Computed values

With r2SCAN, we obtain for PtLa5 (Cm, No. 8) (remark: elastically unstable) an elastic constant (C11) of 45.2 GPa, an elastic constant (C12) of 13.4 GPa, an elastic constant (C13) of 14.2 GPa, an elastic constant (C22) of 64.3 GPa, an elastic constant (C23) of 11.3 GPa and an elastic constant (C33) of 32.3 GPa.

Calculations on Pd4Mg4Sr3 (Immm, No. 71) with r2SCAN yield an elastic constant (C44) of 20.7 GPa, an elastic constant (C55) of 24.8 GPa and an elastic constant (C66) of 32.8 GPa.

Calculations on CuK2Sb (Cmcm, No. 63) with r2SCAN+rVV10 yield an elastic constant (C44) of 21.9 GPa, an elastic constant (C55) of 8.0 GPa and an elastic constant (C66) of 3.2 GPa.

With r2SCAN, we obtain for Gd2(C2O4)(HPO3)2·4H2O (P-1, No. 2) an elastic constant (C24) of 7.9 GPa, an elastic constant (C25) of 3.2 GPa, an elastic constant (C26) of -13.9 GPa, an elastic constant (C34) of 6.7 GPa, an elastic constant (C35) of 12.9 GPa and an elastic constant (C36) of -3.3 GPa.

Calculations on B1 zinc selenide with r2SCAN yield an elastic constant (C11) of 129 GPa, an elastic constant (C12) of 58.0 GPa and an elastic constant (C44) of 45.5 GPa.

With r2SCAN+U, we obtain for CoGeB2O6 (R-3, No. 148) an elastic constant (C11) of 421 GPa, an elastic constant (C12) of 141 GPa, an elastic constant (C13) of 94.9 GPa, an elastic constant (C33) of 241 GPa, an elastic constant (C44) of 69.1 GPa and an elastic constant (C14) of 18.1 GPa.

Calculations on MoSc2B6 (P6/mmm, No. 191) with r2SCAN yield an elastic constant (C11) of 596 GPa, an elastic constant (C12) of 43.6 GPa, an elastic constant (C13) of 116 GPa, an elastic constant (C33) of 388 GPa and an elastic constant (C44) of 236 GPa.

Calculations on GaSiAsS (P3m1) with r2SCAN+rVV10 and r2SCAN yield an elastic constant (C11) of 137 GPa, an elastic constant (C12) of 30.2 GPa, an elastic constant (C13) of 12.1 GPa, an elastic constant (C33) of 27.6 GPa, an elastic constant (C44) of 8.8 GPa and an elastic constant (C14) of -5.1 GPa.

With r2SCAN, we obtain for Al2ZnCuSc4 (R-3m, No. 166) an elastic constant (C11) of 172 GPa, an elastic constant (C12) of 49.9 GPa, an elastic constant (C13) of 31.3 GPa, an elastic constant (C33) of 191 GPa, an elastic constant (C44) of 43.7 GPa and an elastic constant (C14) of -24.4 GPa.

With r2SCAN, we obtain for IrMnTiZr (F-43m, No. 216) an elastic constant (C11) of 373 GPa, an elastic constant (C12) of 117 GPa and an elastic constant (C44) of 71.4 GPa.

Calculations on SrCdGeS4 (Ama2) with r2SCAN+rVV10 yield an elastic constant (C44) of 26.9 GPa, an elastic constant (C55) of 19.4 GPa and an elastic constant (C66) of 16.8 GPa.

With r2SCAN, we obtain for Yb4OCl6 (P63mc, No. 186) an elastic constant (C11) of 72.4 GPa, an elastic constant (C12) of 38.5 GPa, an elastic constant (C13) of 30.6 GPa, an elastic constant (C33) of 76.1 GPa and an elastic constant (C44) of 15.1 GPa.

Calculations on Ti2K6O7 (P21/c, No. 14) with r2SCAN yield an elastic constant (C44) of 21.7 GPa, an elastic constant (C55) of 17.0 GPa, an elastic constant (C66) of 18.7 GPa, an elastic constant (C15) of 0.5 GPa, an elastic constant (C25) of 1.9 GPa and an elastic constant (C35) of 5.0 GPa.

Calculations on Ga3Mg9Ca (C2/m, No. 12) with r2SCAN yield an elastic constant (C11) of 69.5 GPa, an elastic constant (C12) of 30.5 GPa, an elastic constant (C13) of 32.3 GPa, an elastic constant (C22) of 74.2 GPa, an elastic constant (C23) of 23.2 GPa and an elastic constant (C33) of 79.8 GPa.

Calculations on calcium pyroborate (P21/c, No. 14) with r2SCAN yield an elastic constant (C46) of -9.2 GPa.

With r2SCAN, we obtain for calcium metavanadate (C2/c, No. 15) an elastic constant (C11) of 69.8 GPa, an elastic constant (C12) of 37.5 GPa, an elastic constant (C13) of 21.3 GPa, an elastic constant (C22) of 50.7 GPa, an elastic constant (C23) of 15.5 GPa and an elastic constant (C33) of 84.6 GPa.